Simulation summary

formula	space group	case	method	result
KNbO₈P₂	C2/c, #15	-	DFT (r2SCAN)	vibrational entropy S_vib at T = 50 K 22 J/(mol K); vibrational entropy S_vib at T = 100 K 64 J/(mol K); vibrational entropy S_vib at T = 200 K 148 J/(mol K); vibrational entropy S_vib at T = 298 K 218 J/(mol K); vibrational entropy S_vib at T = 600 K 380 J/(mol K); vibrational entropy S_vib at T = 1000 K 521 J/(mol K)
CaPtSb	Pnma, #62	-	DFT (r2SCAN)	vibrational entropy S_vib at T = 50 K 16.8 J/(mol K); vibrational entropy S_vib at T = 100 K 47.1 J/(mol K); vibrational entropy S_vib at T = 200 K 91.2 J/(mol K); vibrational entropy S_vib at T = 298 K 119.4 J/(mol K); vibrational entropy S_vib at T = 600 K 170.7 J/(mol K); vibrational entropy S_vib at T = 1000 K 208.8 J/(mol K)
Cu₃Pt₂Y	P6/mmm, #191	-	DFT (r2SCAN)	energy above hull (E_hull) 17 meV/atom; cohesive energy 5.12 eV atom⁻¹; density of states at the Fermi level 0.27 per eV per atom; γ_bare 3.78 mJ/(mol K²); ρ 11.63 g/cm^3; heat of formation with spin-orbit effects included -0.573 eV atom⁻¹
AsCaFePRh	C2, #5	-	PBEsol+DMFT	coefficient of the T-linear term in the electronic heat capacity 11.180 mJ/(mol K²)
TaPd4In	C2/m	-	DFT (r2SCAN)	energy above hull (E_hull) 67 meV/atom; cohesive energy 4.91 eV atom⁻¹; density of states at the Fermi level 0.54 per eV per atom; γ_bare 7.68 mJ/(mol K²); ρ 12.44 g/cm^3; heat of formation with spin-orbit effects included -0.454 eV atom⁻¹
Ge₂O₆Sn	P3̄1m, #162	-	r2SCAN, harmonic, at constant volume	harmonic heat capacity C_V at 298 K (r2SCAN) 155.7 J/(mol K)
AlBa₂Ge	Amm2, #38	-	DFT (r2SCAN)	energy above hull (E_hull) 45 meV/atom; cohesive energy 3.39 eV atom⁻¹; density of states at the Fermi level 0.33 per eV per atom; γ_bare 3.08 mJ/(mol K²); ρ 4.41 g/cm^3
IrO₁₂Y₆	R3̄, #148	-	DFT (r2SCAN)	vibrational entropy S_vib at T = 50 K 21 J/(mol K); vibrational entropy S_vib at T = 100 K 87 J/(mol K); vibrational entropy S_vib at T = 200 K 243 J/(mol K); vibrational entropy S_vib at T = 298 K 378 J/(mol K); vibrational entropy S_vib at T = 600 K 669 J/(mol K); vibrational entropy S_vib at T = 1000 K 901 J/(mol K)
Ni2PdPt	P4/mmm	-	DFT (r2SCAN)	energy above hull (E_hull) 31 meV/atom; cohesive energy 4.82 eV atom⁻¹; density of states at the Fermi level 1.20 per eV per atom; γ_bare 11.32 mJ/(mol K²); ρ 13.38 g/cm^3; heat of formation with spin-orbit effects included -0.046 eV atom⁻¹
FeScZn₁₁	C2/m, #12	-	DFT (r2SCAN)	energy above hull (E_hull) 33 meV/atom; cohesive energy 2.04 eV atom⁻¹; density of states at the Fermi level 0.32 per eV per atom; γ_bare 9.8 mJ/(mol K²); ρ 7.19 g/cm^3
MgOY	Cmce, #64	-	DFT (r2SCAN)	energy above hull (E_hull) 66 meV/atom; cohesive energy 5.02 eV atom⁻¹; density of states at the Fermi level 0.17 per eV per atom; γ_bare 1.20 mJ/(mol K²); ρ 3.41 g/cm^3
Cr₃Ru₂V₄	P3̄m1, #164	-	DFT (r2SCAN)	energy above hull (E_hull) 49 meV/atom; cohesive energy 4.84 eV atom⁻¹; density of states at the Fermi level 0.34 per eV per atom; γ_bare 7.20 mJ/(mol K²); ρ 7.86 g/cm^3
La₂Li₃PaSe₆	C2/m, #12	-	r2SCAN+rVV10	energy above hull (E_hull) 66 meV/atom; cohesive energy 4.81 eV atom⁻¹; density of states at the Fermi level 0.48 per eV per atom; γ_bare 13.6 mJ/(mol K²); ρ 5.60 g/cm^3; heat of formation with spin-orbit effects included -1.780 eV atom⁻¹
Fe₅Ni₂	I4/mmm, #139	-	DFT (r2SCAN)	energy above hull (E_hull) 46 meV/atom; cohesive energy 4.69 eV atom⁻¹; density of states at the Fermi level 0.83 per eV per atom; γ_bare 13.72 mJ/(mol K²); ρ 8.21 g/cm^3
Br₃RbTi	P6₃/mmc, #194	-	PBEsol+DMFT	coefficient of the T-linear term in the electronic heat capacity 63.70 mJ/(mol K²)
inverse perovskite InLa₃O	-	-	DFT (PBEsol)	lowest ω_opt(Γ) (< 0 if imaginary) 88.03 cm⁻¹; mean coefficient of linear thermal expansion at T = 300 K 10.11 ppm/K; Grüneisen constant γ at 300 K 1.409; isobaric heat capacity C_p at T = 300 K 121.60 J/(mol K); 298.15 K entropy 201.15 J/(mol K)
La5Au2Ga	I4/mcm	-	DFT (r2SCAN)	energy above hull (E_hull) 35 meV/atom; cohesive energy 4.28 eV atom⁻¹; density of states at the Fermi level 0.96 per eV per atom; γ_bare 18.08 mJ/(mol K²); ρ 8.10 g/cm^3; heat of formation with spin-orbit effects included -0.637 eV atom⁻¹
Ga₅Lu₃O₁₂ garnet	-	-	DFT (r2SCAN)	volume V at T = 300 K 11.39 A^3/atom; density at 300 K 7.77 g/cm^3; static bulk modulus 183 GPa; modulus of hydrostatic compression at a temperature of 0 K 178 GPa; modulus of hydrostatic compression at a temperature of 300 K 175 GPa; isobaric heat capacity at 300 K 386 J/(mol K)
AuGa₂Ir₂	P4/mbm, #127	-	DFT (r2SCAN)	energy above hull (E_hull) 81 meV/atom; cohesive energy 4.94 eV atom⁻¹; density of states at the Fermi level 0.41 per eV per atom; γ_bare 4.85 mJ/(mol K²); ρ 15.69 g/cm^3; heat of formation with spin-orbit effects included -0.254 eV atom⁻¹
Bi₄CaSr₅	C2/m, #12	-	r2SCAN+rVV10	energy above hull (E_hull) 89 meV/atom; cohesive energy 3.23 eV atom⁻¹; density of states at the Fermi level 0.02 per eV per atom; γ_bare 0.5 mJ/(mol K²); ρ 5.50 g/cm^3; heat of formation with spin-orbit effects included -1.001 eV atom⁻¹
CaO₄Sc₂	Pnma, #62	-	r2SCAN, harmonic, at constant volume	harmonic heat capacity C_V at 298 K (r2SCAN) 136.5 J/(mol K)
Ni5RhTe12	C2/m	-	r2SCAN+rVV10	energy above hull (E_hull) 10 meV/atom; cohesive energy 3.63 eV atom⁻¹; density of states at the Fermi level 0.46 per eV per atom; γ_bare 19.4 mJ/(mol K²); ρ 7.50 g/cm^3; heat of formation with spin-orbit effects included -0.274 eV atom⁻¹
Cd₅S₄Te	I4̄m2, #119	-	r2SCAN+rVV10	volume V at T = 300 K 26.86 A^3/atom; density at 300 K 5.06 g/cm^3; static bulk modulus 58 GPa; modulus of hydrostatic compression at a temperature of 0 K 57 GPa; modulus of hydrostatic compression at a temperature of 300 K 57 GPa; isobaric heat capacity at 300 K 234 J/(mol K)
InMg₂Zn	P4/mmm, #123	-	DFT (r2SCAN)	energy above hull (E_hull) 69 meV/atom; cohesive energy 1.90 eV atom⁻¹; density of states at the Fermi level 0.34 per eV per atom; γ_bare 3.20 mJ/(mol K²); ρ 4.74 g/cm^3
Co3Au3Sn2	Pm	-	PBEsol+DMFT	coefficient of the T-linear term in the electronic heat capacity 41.176 mJ/(mol K²)
CNTiV	R3m, #160	-	PBEsol+DMFT	coefficient of the T-linear term in the electronic heat capacity 4.892 mJ/(mol K²)
Al₂Co₇Y₃	R3̄m, #166	-	DFT (r2SCAN)	energy above hull (E_hull) 37 meV/atom; cohesive energy 4.62 eV atom⁻¹; density of states at the Fermi level 0.62 per eV per atom; γ_bare 17.6 mJ/(mol K²); ρ 6.69 g/cm^3
Co2AgAl4	R3m	(11-20) surface, 4.2 Å film	PBEsol+DMFT	coefficient of the T-linear term in the electronic heat capacity 83.09 mJ/(mol K²)
Bi₂Ir₂Y₇	Imm2, #44	-	DFT (r2SCAN)	energy above hull (E_hull) 78 meV/atom; cohesive energy 5.12 eV atom⁻¹; density of states at the Fermi level 0.49 per eV per atom; γ_bare 12.9 mJ/(mol K²); ρ 7.77 g/cm^3; heat of formation with spin-orbit effects included -0.779 eV atom⁻¹
VTaMnGe	F-43m	-	PBEsol+DMFT	coefficient of the T-linear term in the electronic heat capacity 21.468 mJ/(mol K²)
Ni₇O₂₄P₆	P1̄, #2	-	r2SCAN+U	energy above hull (E_hull) 86 meV/atom; density of states at the Fermi level 0.26 per eV per atom; γ_bare 22.2 mJ/(mol K²); ρ 4.14 g/cm^3
Ca₂IP	R3̄m, #166	-	DFT (LDA)	298.15 K entropy 140.04 J/(mol K)